Formula & Symmetry & Case & Method & Result \\
\hline
La2TbAl6 & P6/mmm & - & r²SCAN & theoretical density 4.74 g/cm3; density of states at the Fermi level 0.376 per eV per atom \\
ordered MoAs0.5Sb0.5 & P-6m2 & - & PET-OMAD-S (machine-learned potential) & bulk elastic modulus 167 GPa \\
LaNi5Ge3 & Cmcm & - & r²SCAN & formation enthalpy -0.52 eV per atom \\
2H-CuInO2 & - & - & SCAN & m_h* (harmonic average over directions) 2.825 m0 \\
Rb4CuSi2O7 & P-1 & - & r²SCAN & volume 18.5 A^3/atom \\
smithsonite (ZnCO3) & R-3c & pressure: 10 GPa & HSE06@PBE & calculated minimum vertical band gap 7.038 eV \\
RhIrP & F-43m & - & r²SCAN & formation enthalpy -0.67 eV per atom \\
BaPtHgIn2 & I4mm & - & the learned potential PET-MAD, at its own relaxed structure and not DFT's & MLIP equilibrium volume V_0 26.83 A^3/atom; MLIP formation energy of the MLIP-relaxed structure -0.665 eV per atom; energy above the convex hull after relaxation with a machine-learned potential alone 13 meV per atom \\